Simulation summary

[LDA+SOC] Rh (P63/mmc) (remark: without LO-TO splitting): top zone-centre optical mode = 260 cm-1